Calculated properties

According to EAM (force field), Co4PdCu (P-6) (+1.6% uniaxial strain along [11-20]) has an average volume per atom of 12.0 Å³ per atom.
According to r²SCAN, MgRu2Ta (No. 225) has an average volume per atom of 15.0 Å³ per atom.
At the r²SCAN level, OPYZn (No. 166) shows a bulk modulus B of 108 GPa.
At the r2SCAN+rVV10 level, AlK6Na3Sb4 (No. 194) (evaluated at temperature T = 300 K) shows a frequency below which phonons contribute 50% of κL of 28 1/cm and a frequency below which phonons contribute 90% of κL of 85 1/cm.
At the r2SCAN+rVV10 level, tin-119 Mössbauer spectra of GaRbSnTe3 (No. 63) shows a Sn isomer shift relative to CaSnO3 or SnO2 of 3.55 mm/s, a QS(Sn) of -0.09 mm/s, an electric field gradient Vzz at Sn of 0.95 ×10²¹ V/m² and an EFG asymmetry parameter η at the Sn site of 0.81.
At the r²SCAN level, SnTeZr (No. 139) shows an electron occupation of the 4d subshell per zirconium atom of 3.0, a barycentre of the filled part of the Zr 4d band referenced to the Fermi energy of -3.09 eV, an electron occupation of the 5s subshell per tin atom of 1.3, a barycentre of the filled part of the Sn 5s band referenced to the Fermi energy of -8.26 eV, an electron occupation of the 5p subshell per tin atom of 2.8 and a barycentre of the filled part of the Sn 5p band referenced to the Fermi energy of -3.77 eV.
According to r²SCAN, CrCuGa2Ir4 (No. 123) has an electric field gradient Vzz at Cr of 0.99 ×10²¹ V/m², an EFG asymmetry parameter η at the Cr site of 0.06, a Cr quadrupolar coupling constant CQ (absolute value) of 3.59 MHz, a position of the highest-frequency peak in the chromium NQR spectrum of 1.80 MHz, an electric field gradient Vzz at Cu of 0.69 ×10²¹ V/m² and an EFG asymmetry parameter η at the Cu site of 0.07.
According to r2SCAN + SOC, C24H38Br2NiO2P2 (P-1) has a VB spin splitting of 0.00 meV, a valence-band spin-splitting constant of 0.00 eV Å, a spin splitting of the conduction band of 0.00 meV and a conduction-band spin-splitting coefficient α of 0.00 eV Å.
At the r²SCAN level, IrLi8O6 (No. 148) shows a mean atoms-in-molecules (AIM) charge on Li of 0.88 e, a mean atoms-in-molecules (AIM) charge on Ir of 1.61 e and a mean atoms-in-molecules (AIM) charge on O of -1.44 e.
According to HSE06+BSE, Al4O10SiZr (No. 38) has a binding energy of the lowest zero-momentum exciton of 0.960 eV, an energy of the first bright exciton of 5.440 eV and a RI at 589 nm (incl. excitons) of 1.875.
At the r²SCAN level, ZrAu3 (Pmmn) shows a density ρ of 15.49 g/cm³, a decomposition energy (negative if stable) of -20 meV/atom and an electronic density of states at the Fermi level N(EF) of 0.50 per eV per atom.
At the r²SCAN level, lisiguangite (BiCuPtS3) shows a density of states effective mass for electrons of 0.83 m_e, an effective conduction band density of states (300 K) of 1.9e+19 cm⁻³, an energy separation to the next conduction band of 0.00 eV, a hole mass of 1.1 m_e, a DOS effective mass m*_DOS (holes) of 1.5 m_e and a Nv at 300 K of 4.6e+19 cm⁻³.
At the PBEsol level, BeGeNa2O4 (No. 82) shows an average electron effective mass of 0.42 m_e.
At the r²SCAN level, LaAuZn (Pnma) shows an average volume per atom of 22.8 Å³ per atom.
At the r2SCAN+rVV10 level, Ca2CoIr (No. 160) shows a Ca 3d contribution to N(EF) in states per eV per Ca atom of 0.25, a Co 3d contribution to N(EF) in states per eV per Co atom of 0.48 and an Ir 5d contribution to N(EF) in states per eV per Ir atom of 0.29.
According to PBEsol, a neutral Ge vacancy defect in Cs2Ge2Hg3S8 (No. 2) (30-atom cell, chemical potentials of the pure elements) has an energy of formation of 2.55 eV.
According to r²SCAN, PdRh3Zn4 (No. 139) has a real part of the dielectric function at 633 nm of -2.0 and an imaginary part of the dielectric function at 633 nm of 17.
At the HSE06 level, AgCrS4Sn (No. 74) shows a calculated E_gap of 1.39 eV.
According to r²SCAN, HfTa4Ir5 (P4/mmm) has a mean atoms-in-molecules (AIM) charge on Hf of 1.59 e, a mean atoms-in-molecules (AIM) charge on Ta of 1.33 e and a mean atoms-in-molecules (AIM) charge on Ir of -1.38 e.
According to HSE06, a La vacancy defect adjacent to Y on the La site in A-type lanthana (remark: the host may rearrange around Y_La–v_La(0); the host may rearrange around Y_La–v_La(-1)) has an E(0/-) - E_VBM of 0.92 eV and an E_CBM - E(0/-) of 4.38 eV.
According to r2SCAN+rVV10, BiGaO2(CO3) (P21/c) has an average volume per atom of 11.4 Å³ per atom.
At the r²SCAN level, BaEu2O5Pd (No. 127) shows a formation energy relative to the convex hull of 0.0 meV/atom, a crystal binding energy relative to isolated atoms of 5.31 eV atom⁻¹ and a density ρ of 7.97 g/cm³.
According to r2SCAN+rVV10, Cl4I3Nb3S (No. 156) has a ΔHf of -1.25 eV atom⁻¹.
At the HSE06 level, an O vacancy defect adjacent to Cl on the O site in B4 zinc oxide shows a binding energy of the complex (> 0 is attractive) for Cl_O^+ + Vac_O^2+ → (Cl_O–Vac_O)^3+ of -0.78 eV and a binding energy of the complex (> 0 is attractive) for Cl_O^+ + Vac_O^0 → (Cl_O–Vac_O)^+ of 0.10 eV.